{"compound": "TaNbAu", "space_group": "P4/nmm, tetragonal", "method": "HSE06", "volume of the unit cell (Z = 2) [Å³]": 105.8}